| Formula | Symmetry | Method | Result |
|---|---|---|---|
| CuNi(BO$_{3}$)F | Pna2$_{1}$, No. 33 | r2SCAN+U | unit-cell volume (Z = 4) 266.6 Å³ |
| chalcopyrite CuGaS$_{2}$ | - | DFT-PBEsol | unit cell volume (Z = 4) 292.3 Å³ |